Calculated properties

PBE predicts that Be2 Ca1 N2 (No. 62) has a density of 3.09 g cm⁻³, an energy above the convex hull of competing phases of 147 meV/atom and an energy of cohesion of 4.93 eV atom⁻¹.

r2SCAN+D3 predicts that Cd(OH)2·H2O (Cmc21) has a magnetic moment of 0.0 Bohr magnetons per atom.